{"formula": "ordered Ga₀.₇₅Al₀.₂₅P", "sg": "P-43m, #215", "case": "oxygen incorporated on the phosphorus sublattice", "xc": "HSE06", "E_em (radiative h⁺ capture, initial charge 0) [eV]": 1.02}